Crystal & Symmetry & System & Method & Frequency at which the normalised accumulated lattice thermal conductivity reaches 50% [cm^-1] & Frequency at which the normalised accumulated lattice thermal conductivity reaches 90% [cm^-1] \\
\hline
tavorite vanadium fluorophosphate & - & T = 600 K & r2SCAN+U & 86 & 360 \\
15R-carborundum & - & T = 600 K & r2SCAN & 199 & 400 \\
BiGaO3 & #161 & T = 300 K & r2SCAN & 45 & 182 \\
LaAs2P & Pm & at 300 K & r2SCAN & 60 & 120 \\
Cs2Ba2US6 & C2/m & at 300 K & r2SCAN+rVV10 & 33 & 105 \\
zinc-blende indium monoantimonide & #216 & T = 600 K & r2SCAN+rVV10 & 30 & 68 \\
perovskite gadolinium manganite & - & T = 600 K & r2SCAN+U & 67 & 388 \\
GaNbO4 & P2/c & at 300 K & r2SCAN & 85 & 281 \\
Mn2Sb2O7 & Fd-3m & at 300 K & r2SCAN+U & 66 & 383 \\
Ag5BS4 & #59 & T = 300 K & r2SCAN & 34 & 189 \\
Y2FeSbO7 & #74 & T = 300 K & r2SCAN+U & 76 & 304 \\
ScV2O6 & #8 & T = 300 K & r2SCAN+U & 81 & 439 \\